crystal & symmetry & method & result \\
\hline
SrGd$_{2}$PtO$_{5}$ & P4/mbm & r²SCAN & first-neighbor distance r(Pt–O) 1.99 Å; first-neighbor distance r(Gd–O) 2.22 Å; first-neighbor distance r(Sr–O) 2.92 Å \\
Fe6CoGe & R-3m & r²SCAN, with independent particles & n (film, λ = 365 nm) 2.57 \\